Calculated properties

ZnBi2O4 [C2/m], (010) surface, 8.5 Å film; HSE12s+SOC; calculated band gap: 3.05 eV
Ca2Ir4AlSi3 [P-4m2]; r2SCAN; calculated band gap: 0.00 eV
RuGe$_{2}$ [I4/mcm]; r2SCAN-L; calculated band gap: 0.00 eV
BeAl$_{2}$O$_{4}$ [P-3m1]; HSE06; calculated band gap: 8.37 eV; vs experiment: BeAl2O4 (Pnma): band gap = 9.0 eV (approximate value)